DFT results

Q: What does DFT (r2SCAN) give for Co2TiIn (space group P4/mmm, No. 123)?
A: The wavelength (dip in reflectance) is 520 nm and the reflectance (dip in reflectance) is 46 %.

Q: What does DFT (r2SCAN) give for LaBS3 (space group P21/m)?
A: The rms displacement along one axis at 298 K (La) is 0.115 Å, the rms displacement along one axis at 298 K (B) is 0.107 Å and the rms displacement along one axis at 298 K (S) is 0.127 Å.

Task: estimate the DFT (r2SCAN) result for TiRh3 (space group Pm-3m, No. 221).
Answer: density of states within about 0.4 eV of the Fermi level 0.839 states/eV per atom

Task: estimate the DFT (r2SCAN) result for Y2ScInS6 (space group R3, No. 146).
Answer: largest Pockels coefficient 2.86 pm/V, largest n3r 47.7 pm/V and largest n3r over the permittivity along the field 2.37 pm/V